Calculated properties

1. Si7C [P-4m2], biaxially strained by -2.4% in the (110) plane: PBEsol lowest zone-centre optic mode frequency (negative when imaginary) 86.51 cm⁻¹, average κ_L at 300 K 31.34 W/m-K, lattice thermal conductivity perpendicular to the c axis at 300 K 35.88 W/m-K, c-axis phonon thermal conductivity κ_ph at T = 300 K 22.27 W/m-K, orientation-averaged phonon thermal conductivity at 300 K for isotopically pure material 32.11 W/m-K